First-principles data

Compound  Symmetry  Theory  Remark  Result
AlTaO₄ (aluminum orthotantalate)  P4̄m2, no. 115  SevenNet-l3i5 (machine-learned potential)  -  volume of the unit cell (6 atoms) 60.37 Å³; volume per atom 10.06 Å³
Zr₂Rh₄CoNi  Cmmm, no. 65  MACE-MPA-0 (machine-learned potential)  -  volume of the conventional unit cell 239.6 Å³; number of formula units Z 2
SnHg₃Se₂Te₂  Cmm2, no. 35  DFT (LDA)  doubtful: it relaxed to a cell whose proportions differ from the given one's by over 8%  unit cell volume (16 atoms) 465.7 Å³
Sc₂Ti₂S₇  C2/m, no. 12  DFT (PBEsol)  -  conventional cell volume (22 atoms) 509.1 Å³